Simulation summary

Calculations on MgMn₂AuN (No. 123) with DFT-r2SCAN yield a density of states at the Fermi level with spin-orbit coupling of 0.33 per eV per atom.

Calculations on Zn-site Al in ordered Mg₀.₂₅Zn₀.₇₅O (No. 8) (Wyckoff position 2a (0.75, 0, 0.41)) with DFT-HSE06 yield a transition level ε(+/0) measured from the VBM of 3.02 eV and a transition level ε(+/0) measured down from the CBM of 0.05 eV.

Calculations on C9H12N2O3 (P-1) with r2SCAN+rVV10 yield an electron effective mass along an axis tilted 5 degrees from [011̄] of 4.8 m_e, an electron effective mass along an axis tilted 4 degrees from [011] of 14 m_e and an electron eff. mass (5° off the (100) normal) of 22 m_e.

Calculations on Cu₂ZnSnTe₂Se₂(100) (No. 5) (half a plane of Cu termination above TeSe) with r2SCAN+rVV10 yield a half the trace of the surface stress tensor (tensile positive) of 0.2 N/m.

With MS-PBEl, we obtain for HfTaSTe₃ (No. 156) (remark: doubtful: it includes the strain energy of another functional's geometry) an E_f of -0.64 eV/atom.

Calculations on Sc₂Cu₂In (No. 127) with DFT-r2SCAN yield a shortest Cu–Cu distance of 2.51 Å, a Sc–Cu nearest-neighbor distance of 2.73 Å and a Cu–In nearest-neighbor distance of 2.86 Å.

With DFT-r2SCAN, we obtain for BaMnGe (No. 129) a per-axis rms displacement of Ba atoms from equilibrium at 0 K of 0.041 Å, a per-axis rms displacement of Mn atoms from equilibrium at 0 K of 0.049 Å and a per-axis rms displacement of Ge atoms from equilibrium at 0 K of 0.045 Å.

Calculations on GdCuGa₃ (No. 107) with HSE12 yield a theoretical bandgap of 0.00 eV.